Compound, Symmetry, Method, Result
Zr₂P₂TeSe, Imm2, PET-OMat-S (machine-learned potential), volume of the unit cell 247.2 Å³; number of formula units Z 2; volume per atom 20.60 Å³
monoclinic BaBiO3, C2/m, DFT-PBEsol, volume of the unit cell (20 atoms) 328.4 Å³
BaCaF4, R-3m, revPBE, volume of the unit cell (hexagonal axes) 322.8 Å³; number of atoms in the cell 18
VNi₃P₃, Pnma, r2SCAN+rVV10, volume of the unit cell 336.6 Å³; number of formula units Z 4
LiY₂B₆, P2/m, DFT-r2SCAN, volume of the unit cell 196.4 Å³; number of formula units Z 2
FeCoNi, I4mm, DFT-PBEsol, volume of the unit cell 63.88 Å³; number of atoms in the cell 6
Fr2ScAgCl6, Fm-3m, TPSS, volume of the unit cell 1193 Å³; number of formula units Z 4
RuRh₂CoAl₄, P4mm, PET-OMat-S (machine-learned potential), volume of the unit cell 104.6 Å³; number of atoms in the cell 8